Calculated properties

| formula | symmetry | theory | unit-cell volume [Å³] | number of atoms in the cell | volume per atom [Å³] |
|---|---|---|---|---|---|
| orthorhombic MgSnO₃ | Cmcm | MACE-MPA-0+D3(BJ) (machine-learned potential) | 218.5 | 20 | 10.92 |